Crystal; Symmetry; Method; Result
tetragonal Al2CuIr2CoTi2; P-4m2; r2SCAN; "field gradient Vzz (Al) -0.25 ×10²¹ V/m²; field gradient's asymmetry (Al) 0.85; quadrupole coupling size (Al) 0.869 MHz; highest NQR line (Al) 0.235 MHz"
triclinic C18H28N2Si2; P-1; r2SCAN+rVV10; "field gradient Vzz (N) -9.87 ×10²¹ V/m²; field gradient's asymmetry (N) 0.30; quadrupole coupling size (N) 4.88 MHz; highest NQR line (N) 4.02 MHz; field gradient Vzz (Si) 0.85 ×10²¹ V/m²; field gradient's asymmetry (Si) 0.50"
monoclinic AgRb2F3; C2/c; r2SCAN; "field gradient Vzz (Rb) 2.84 ×10²¹ V/m²; field gradient's asymmetry (Rb) 0.60; quadrupole coupling size (Rb) 9.18 MHz; highest NQR line (Rb) 4.86 MHz; field gradient Vzz (Ag) 16.2 ×10²¹ V/m²; field gradient's asymmetry (Ag) 0.75"
tetragonal ZnMgBaSi2; I-4m2; r2SCAN; "field gradient Vzz (Ba) 7.76 ×10²¹ V/m²; field gradient's asymmetry (Ba) 0.00; quadrupole coupling size (Ba) 44.3 MHz; highest NQR line (Ba) 22.1 MHz; field gradient Vzz (Mg) -0.59 ×10²¹ V/m²; field gradient's asymmetry (Mg) 0.00"
tetragonal GaLaSr2O; P4/mmm; r2SCAN+rVV10; "field gradient Vzz (O) 0.42 ×10²¹ V/m²; field gradient's asymmetry (O) 0.00; quadrupole coupling size (O) 0.261 MHz; highest NQR line (O) 0.078 MHz"
orthorhombic ScAgCaS3; Cmcm; r2SCAN; "field gradient Vzz (Ag) 4.85 ×10²¹ V/m²; field gradient's asymmetry (Ag) 0.38; field gradient Vzz (Ca) 1.49 ×10²¹ V/m²; field gradient's asymmetry (Ca) 0.56; quadrupole coupling size (Ca) 1.47 MHz; highest NQR line (Ca) 0.305 MHz"
tetragonal NiNa2H5; P4/mmm; r2SCAN; "field gradient Vzz (Na) 1.69 ×10²¹ V/m²; field gradient's asymmetry (Na) 0.37; quadrupole coupling size (Na) 4.25 MHz; highest NQR line (Na) 2.18 MHz"
tetragonal Cu6BaGe2; P4/mmm; r2SCAN; "field gradient Vzz (Ba) -5.01 ×10²¹ V/m²; field gradient's asymmetry (Ba) 0.00; quadrupole coupling size (Ba) 28.6 MHz; highest NQR line (Ba) 14.3 MHz; field gradient Vzz (Ge) 2.42 ×10²¹ V/m²; field gradient's asymmetry (Ge) 0.00"